* Hg3(BO3)2 (R-3c): DFT (r2SCAN) electronic contribution to the dielectric constant from r2SCAN 3.85
* hexagonal sodium iodide (P6₃/mmc, hexagonal): DFT (r2SCAN) electronic contribution to the dielectric constant from r2SCAN 2.70; vs expt.: NaI (NaCl structure, Fm-3m): electronic permittivity = 2.91 (square of refractive index)